Simulation summary

tetragonal HfSrO3 / r2SCAN+U / volume of the conventional unit cell: 273.6 Å³ / number of formula units Z: 4